Computed values

formula, symmetry, method, remark, result
CsNdMnS3, Cmcm, Boltzmann equation in r²SCAN+rVV10, without scattering by spins, "highest-to-lowest directional ratio of lattice thermal conductivity κl at 300 K obtained by solving the BTE with r2SCAN force constants 3.36; worst-direction phonon thermal conductivity kph at 300 K (Boltzmann transport, r2SCAN) 0.79 W/mK; mean phonon thermal conductivity κph at 300 K calculated using r2SCAN with van der Waals corrections 1.73 W/mK"
tetragonal Cs2NpO4, I4/mmm, Boltzmann equation in r²SCAN+rVV10, without scattering by spins, "highest-to-lowest directional ratio of lattice thermal conductivity κl at 300 K obtained by solving the BTE with r2SCAN force constants 4.07; worst-direction phonon thermal conductivity kph at 300 K (Boltzmann transport, r2SCAN) 1.51 W/mK; mean phonon thermal conductivity κph at 300 K calculated using r2SCAN with van der Waals corrections 4.6 W/mK"
double perovskite Sr2GdRuO6, -, Boltzmann equation in r²SCAN, without scattering by spins, "highest-to-lowest directional ratio of lattice thermal conductivity κl at 300 K obtained by solving the BTE with r2SCAN force constants 1.20; worst-direction phonon thermal conductivity kph at 300 K (Boltzmann transport, r2SCAN) 2.81 W/mK; orientationally averaged κ_lat at 300 K from r2SCAN 3.02 W/mK"